formula & symmetry & theory & remark & result \\
\hline
Ni$_{3}$AgCu$_{4}$ & Pmm2, orthorhombic & r2SCAN+rVV10 & another spin order may be lower & magnetic moment 0.98 μB/formula unit \\
PrNdTe$_{2}$ & P6$_{3}$mc, hexagonal & r2SCAN+rVV10 & 4f moments left out & magnetic moment 0.00 μB/formula unit \\
Rh$_{4}$ZnSi$_{2}$ & I4/mmm, tetragonal & r2SCAN & - & magnetic moment 0.00 μB/formula unit \\
V$_{3}$Co$_{20}$B$_{6}$ & Fm-3m, cubic & r2SCAN & - & total spin moment 21.51 μB/formula unit \\
Ba$_{24}$In$_{15}$AsP$_{32}$ & P1, triclinic & HSEsol & - & net moment 0.00 μB per formula unit \\
VAu4 & C2/m & LDA & - & total spin moment per formula unit 0.00 μB \\
Ag$_{3}$TaTe$_{3}$Se & Pmn2$_{1}$, orthorhombic & r2SCAN & - & magnetic moment per formula unit 0.00 μB \\
TcCoAl & I4mm, tetragonal & r2SCAN & - & net magnetic moment per formula unit 1.27 μB \\
Rh$_{3}$Co$_{5}$ & I-4m2, tetragonal & r2SCAN & another spin order may be lower & total magnetic moment 13.04 μB per formula unit \\
K3LiBr4 & R-3c & r2SCAN+rVV10 & - & total magnetic moment 0.00 μB per formula unit \\
DyZnTl & P6$_{3}$/mmc, hexagonal & PBEsol & another spin order may be lower & net magnetic moment 4.77 μB/formula unit \\
BiGa2OF7 & Imm2 & HSE06 & - & total magnetic moment per formula unit 0.00 μB \\
ThPdAl & P-62m, hexagonal & LDA & - & net magnetic moment 0.00 μB per formula unit \\
KVTeO6 & C2 & r2SCAN & - & net moment 0.00 μB/formula unit \\
MgCoZn$_{4}$O$_{6}$ & P3, trigonal & PBEsol+SOC & another spin order may be lower & total spin moment per formula unit 3.03 μB \\
La3FeO6 & Cmc21 & r2SCAN & - & magnetic moment per formula unit 5.0 μB \\
La$_{8}$RuIr$_{24}$Al$_{15}$ & Cmm2, orthorhombic & r2SCAN & the magnetic order is undecided & net magnetic moment 0.66 μB per formula unit \\
Ru$_{2}$I$_{5}$Cl & Amm2, orthorhombic & r2SCAN+rVV10 & - & net moment 0.00 μB per formula unit \\
PuZnPN & R-3m, rhombohedral & r2SCAN & - & total spin moment 4.0 μB per formula unit \\
Mo2VS6 & C2/m & optB88-vdW & - & total spin moment per formula unit 0.17 μB \\
ZnSnAs$_{2}$ (zinc tin diarsenide) & P-42c, tetragonal & r2SCAN+rVV10 & - & net magnetic moment 0.00 μB per formula unit \\
BaCa$_{6}$O(PO$_{4}$)$_{4}$ & R-3m, rhombohedral & r2SCAN & - & magnetic moment 0.00 μB per formula unit \\
Ti7C6 & R-3 & r2SCAN & - & total spin moment per formula unit 0.00 μB \\
Sc$_{6}$TeO$_{12}$ & R-3, rhombohedral & r2SCAN & - & net magnetic moment 0.00 μB per formula unit \\
KFe(SeO$_{4}$)$_{2}$ & C2/m, monoclinic & r2SCAN+U & - & net magnetic moment per formula unit 0.00 μB \\
Eu3Pd5Si & Imma & PBE+U & another spin order may be lower & total magnetic moment per formula unit 21.5 μB \\
FeNi2 & Pnma & r2SCAN & - & magnetic moment per formula unit 4.49 μB \\
Hf$_{8}$Ti$_{2}$FeSb$_{5}$ & I422, tetragonal & r2SCAN & the magnetic order is undecided & magnetic moment 2.10 μB per formula unit \\
MgZn$_{3}$S$_{4}$ & Pmn2$_{1}$, orthorhombic & r2SCAN & - & net moment per formula unit 0.00 μB \\
CaIn & I4/mmm, tetragonal & r2SCAN+rVV10 & - & magnetic moment 0.00 μB/formula unit \\
Ba$_{3}$Ti$_{2}$VO$_{9}$ & C2/m, monoclinic & r2SCAN+U & - & net moment 0.00 μB/formula unit \\
YbMgNi$_{4}$ & F-43m, cubic & r2SCAN & - & magnetic moment per formula unit 1.45 μB \\